First-principles data

When zinc-blende SiGe in F-43m, cubic is calculated with WC, the cell volume is 170.1 Å³ and the number of formula units Z is 4.
When Hf2NbAg in P4/mmm, tetragonal is calculated with r2SCAN+rVV10, the unit cell volume (Z = 1) is 78.25 Å³ and the volume per atom is 19.56 Å³.
We ran TM on ordered Sr0.5Ca0.5Mg in C2/m, monoclinic and found that its unit cell volume (8 atoms) is 262.8 Å³.
We ran r2SCAN+rVV10 on C10H14O4Pd in P-1, triclinic and found that its unit cell volume is 255.7 Å³, its number of atoms in the cell is 29 and its volume per atom is 8.817 Å³.
We ran HSE03+SOC on Ti3W5 in Im-3m, cubic and found that its conventional cell volume is 253.0 Å³ and its number of formula units Z is 2.
When FeNiO2 in P4/mmm is calculated with PBE, the cell volume (Z = 1) is 39.20 Å³.
We ran EAM (force field) on MoSi2-type Zr2Pd in I4/mmm, tetragonal and found that its volume of the conventional unit cell is 126.0 Å³ and its number of atoms in the cell is 6.
We ran r2SCAN on Ni8Cu in I4/mmm, tetragonal and found that its unit cell volume (Z = 2) is 190.8 Å³.
We ran r2SCAN+U on LiMnO2 in I41/amd, tetragonal and found that its volume of the unit cell is 142.2 Å³, its number of formula units Z is 4 and its volume per atom is 8.890 Å³.
We ran PBEsol on Na2HOCl in P21/m, monoclinic and found that its unit-cell volume (10 atoms) is 150.2 Å³.
We ran PBE+D3(BJ) on CdSnO2 in P4/nmm, tetragonal and found that its cell volume V (Z = 2) is 129.9 Å³.
We ran r2SCAN+rVV10 on RbAgHgCl5 in C2/c and found that its volume of the conventional unit cell (32 atoms) is 904.3 Å³.